Computed values

When a neutral Ag-on-Pd antisite in Pd3Ag2S (space group P4132) (24-atom cell) is calculated with r2SCAN, the largest atomic shift in the host crystal is 0.102 angstrom.
When Fe5Co4Pt (space group No. 123) (uniaxial strain ε = +1.2% along [001]) is calculated with PBEsol, the mean atomic volume is 11 Å³ per atom.
We ran r2SCAN+U on double perovskite Ca2CrReO6 and found that its Cr 3d electron count per atom (filled states) is 4.1, its centre of gravity of the occupied Cr 3d states with respect to the Fermi energy is -3.74 eV, its Re 5d electron count per atom (filled states) is 4.4, its centre of gravity of the occupied Re 5d states with respect to the Fermi energy is -5.22 eV, its O 2p electron count per atom (filled states) is 5.1 and its centre of gravity of the occupied O 2p states with respect to the Fermi energy is -4.90 eV.
When CrUOSe2 (space group No. 12) is calculated with r2SCAN, the mean atomic volume is 18 Å³ per atom.
When La3GaO6 (space group Cmc21) is calculated with r2SCAN, the 11 component of the elastic stiffness tensor in Voigt notation is 193 GPa, the 12 component of the elastic stiffness tensor in Voigt notation is 75.0 GPa, the 13 component of the elastic stiffness tensor in Voigt notation is 89.7 GPa, the 22 component of the elastic stiffness tensor in Voigt notation is 191 GPa, the 23 component of the elastic stiffness tensor in Voigt notation is 91.1 GPa and the 33 component of the elastic stiffness tensor in Voigt notation is 230 GPa.
We ran r2SCAN on SrMg3Rh2 (space group P6/mmm) and found that its ⟨q_Bader⟩(Sr) is 1.31 e, its ⟨q_Bader⟩(Mg) is 1.37 e and its ⟨q_Bader⟩(Rh) is -2.71 e.
We ran r2SCAN on ZrTi2Zn9 (space group No. 166) and found that its mean atomic volume is 15 Å³ per atom.
We ran r2SCAN on Ce2TaNbN6 (space group P21/c) and found that its principal component of the electric field gradient at the tantalum site is 7.97 ×10²¹ V/m², its Ta quadrupolar asymmetry parameter η_Q is 0.93, its unsigned quadrupole coupling constant (QCC) of Ta is 611 MHz, its frequency of the uppermost Ta NQR line is 119 MHz, its principal component of the electric field gradient at the niobium site is -3.11 ×10²¹ V/m² and its Nb quadrupolar asymmetry parameter η_Q is 0.98.
We ran r2SCAN+rVV10 on amorphous Si0.54Na0.3B0.16O1.47 (remark: a learned potential made the glass) and found that its mass density (ρ) is 2.26 g/cc.
We ran r2SCAN on FePt5Cu2 (space group I4/mmm) (remark: metallic, and in good metals electrons carry most of the heat) and found that its Pugh ratio (K/G) is 2.74, its speed of longitudinal sound waves is 4.47 km s⁻¹, its transverse sound velocity is 2.22 km s⁻¹, its average sound velocity is 2.49 km s⁻¹, its Debye temperature is 307 K and its κ_ph,min is 0.85 W/mK.
When ordered Ge0.0625Si0.9375 (space group No. 1) is calculated with r2SCAN, the mean atomic volume is 20 Å³ per atom.
When amorphous Ge40Sb20Se40 is calculated with r2SCAN+rVV10 (remark: a learned potential made the glass), the mass density (ρ) is 5.151 g/cc, the elastic modulus (E) is 33.901 GPa, the average coordination number is 3.053, the average bond distance is 2.560 angstrom and the energy of formation is -0.059 eV/atom.
When LaAu2InGe (space group No. 129) is calculated with r2SCAN, the La-5d N(E_F) per eV per La atom is 0.59, the La-4f N(E_F) per eV per La atom is 0.095, the Au-5d N(E_F) per eV per Au atom is 0.083, the In-5s N(E_F) per eV per In atom is 0.035, the In-5p N(E_F) per eV per In atom is 0.28 and the Ge-4s N(E_F) per eV per Ge atom is 0.028.
We ran r2SCAN on monoclinic RbYW2O8 and found that its Rb 4p electron count per atom (filled states) is 6.0, its occupied Rb 4p band center relative to the valence band maximum is -8.00 eV, its Y 4d electron count per atom (filled states) is 1.1, its occupied Y 4d band center relative to the valence band maximum is -2.57 eV, its W 5d electron count per atom (filled states) is 3.1 and its occupied W 5d band center relative to the valence band maximum is -3.73 eV.
When a self-trapped electron in KTaS5 (space group P21/c) is calculated with r2SCAN, the self-trapping energy E_ST is 0.23 eV, the level depth from the CBM (E_CBM − E) is 1.12 eV and the strain energy of the distorted lattice is 0.89 eV.
When Ca3Y3Ni4 (space group Amm2) is calculated with r2SCAN, the g(E_F) is 0.71 per eV per atom.
We ran r2SCAN on Sr2Ca2P2O (space group No. 139) (at 600 kelvin) and found that its frequency at which the normalised accumulated lattice thermal conductivity reaches 50% is 55 cm^-1 and its frequency at which the normalised accumulated lattice thermal conductivity reaches 90% is 272 cm^-1.
We ran LDA on CuFeCl3I (space group No. 1) (remark: not the ground state) and found that its magnetization M is 0.8 μB per atom.
When the (001) surface of Ru2GeSi (space group P21) (9.5 Å film) is calculated with r2SCAN, the WF is 4.6 eV.
When CaRhCoP2 (space group No. 119) is calculated with MS-PBEl, the magnetization M is 0.2 μB per atom.
When a S-on-Cd antisite defect in ordered Hg0.75Cd0.25S (space group No. 121) is calculated with r2SCAN+rVV10 with HSE06 band edges (remark: further charges may be stable), the zero-phonon transition energy for hole capture by the q = 0 defect is 0.62 eV, the d_FC (hole capture, initial charge state 0) is 0.47 eV, the mean phonon energy of the q → q + 1 hole-capture transition with q = 0 is 16 meV and the classical barrier for nonradiative hole capture in charge state 0 is 0.01 eV.
When AgAlGeTe4 (space group No. 82) is calculated with r2SCAN+rVV10, the E_f is -0.3 eV/atom.
When a (10-10)-oriented ordered Ta1.5Nb1.5Pt surface (space group No. 155) (10.5 Å thick film) is calculated with vdW-DF3-opt2, the calculated band gap is 0.0 eV.
When Bi2AsS2 (space group No. 12) is calculated with HSE06 + spin-orbit coupling, the undoped electrical conductivity over relaxation time along the best-conducting direction at 300 K is 0.19 ×10¹⁸ per Ω m s, the undoped electrical conductivity over relaxation time along the best-conducting direction at 600 K is 1.7 ×10¹⁸ per Ω m s, the undoped electrical conductivity over relaxation time along the best-conducting direction at 900 K is 4.4 ×10¹⁸ per Ω m s, the second-largest eigenvalue of the σ/τ tensor at zero doping and 300 K is 0.17 ×10¹⁸ per Ω m s, the second-largest eigenvalue of the σ/τ tensor at zero doping and 600 K is 1.3 ×10¹⁸ per Ω m s and the second-largest eigenvalue of the σ/τ tensor at zero doping and 900 K is 3.1 ×10¹⁸ per Ω m s.
We ran r2SCAN+rVV10 on BaCuScTe3 (space group No. 63) and found that its electron mass parallel to the a-axis is 0.32 m_e, its electron effective mass along b is 0.99 m_e and its electron mass parallel to the c-axis is 1.1 m_e.
When ordered Hf0.5Zr0.5Rh3 (space group No. 123) is calculated with r2SCAN+SOC, the E_f is -0.8 eV/atom.
When aluminum monoxycarbide (space group No. 122) is calculated with r2SCAN, the principal component of the electric field gradient at the aluminum site is -6.33 ×10²¹ V/m², the Al quadrupolar asymmetry parameter η_Q is 0.39, the unsigned quadrupole coupling constant (QCC) of Al is 22.4 MHz, the frequency of the uppermost Al NQR line is 6.55 MHz, the principal component of the electric field gradient at the carbon site is -0.54 ×10²¹ V/m² and the C quadrupolar asymmetry parameter η_Q is 0.00.
We ran r2SCAN on Sc6SiSe2S3 (space group No. 12) and found that its average Bader volume per Sc atom is 11.1 Å³, its average Bader volume per Si atom is 28.8 Å³, its average Bader volume per Se atom is 28.4 Å³ and its average Bader volume per S atom is 25.6 Å³.
We ran r2SCAN+rVV10 on rhombohedral Al2O3 (01-12) with a tetragonal CuInSe2 (101) overlayer and found that its work of separation W_sep is 0.46 J m-2, its shortest interatomic distance across the interface is 2.17 angstrom and its interface dipole is 0.36 eV.
When Hf2Pt2GaSb (space group No. 122) is calculated with r2SCAN, the electronic part of the relative permittivity (ε_el) is 15.4, the ionic dielectric constant ε_ion is 3.93, the real part of the refractive index is 3.92, the birefringence Δn is 0.010, the sub-bandgap reflectance is 0.352 and the electronic polarisability is 24.2 Å³ per formula unit.
When Ti3Nb2Ga (space group No. 164) is calculated with r2SCAN, the Ga 4p electron count per atom (filled states) is 2.6 and the centre of gravity of the occupied Ga 4p states with respect to the Fermi energy is -2.39 eV.
When LaFeGe2 (space group No. 2) is calculated with r2SCAN, the bulk modulus B is 85 GPa.